Calculated properties

Calculations on AgIn5Te4Se4 (space group P-42m) with r²SCAN+rVV10 yield a calculated min. direct gap (incl. SOC) of 0.37 eV.
Calculations on ZrRuI6 (space group P31m) with r²SCAN+rVV10 yield a calculated min. direct gap (incl. SOC) of 1.36 eV.
With r²SCAN+rVV10, we obtain for RbNaWSe4 (space group P21/m) a calculated min. direct gap (incl. SOC) of 1.55 eV.
With r²SCAN, we obtain for AgMg2NpO6 (space group R3) a calculated min. direct gap (incl. SOC) of 0.48 eV.